Computed values

CaLaScO4 (I4mm) by DFT (PBEsol) -> unit cell volume 201.5 Å³, number of formula units Z 2
Mo3Ru (Pm-3n) by LAK -> unit cell volume (8 atoms) 127.0 Å³
Cu4ZnSn (F-43m) by DFT (r2SCAN) -> cell volume 329.5 Å³, number of atoms in the cell 24
RbNa2BN2 (I4/mmm) by DFT (r2SCAN) -> conventional cell volume (Z = 2) 188.8 Å³
Ti2N2O (Cc) by MACE-MPA-0 (machine-learned potential) -> cell volume V (Z = 4) 213.1 Å³
Ca3ZnO4 (P-43m) by DFT (r2SCAN) -> unit cell volume (8 atoms) 128.9 Å³, volume per atom 16.11 Å³
YZn2Ge2 (P-3m1) by DFT (PBEsol) -> conventional cell volume 98.01 Å³, number of atoms in the cell 5
diplatinum silicide (I4/mmm) by r2SCAN-L -> cell volume V (6 atoms) 94.60 Å³
PtTiCuAl3 (Pmm2) by PET-OMAD-S (machine-learned potential) -> volume of the conventional unit cell (Z = 1) 100.4 Å³
W3TeSe5 (Cmc21) by r2SCAN+rVV10 -> volume of the conventional unit cell (Z = 4) 776.9 Å³
Sr2Mg(BO3)2 (R-3m) by r2SCAN+rVV10 -> unit-cell volume (hexagonal axes) 366.6 Å³, number of formula units Z 3, volume per atom 11.11 Å³
SrZnInGa2 (Imm2) by optB88-vdW -> cell volume V 233.6 Å³, number of formula units Z 2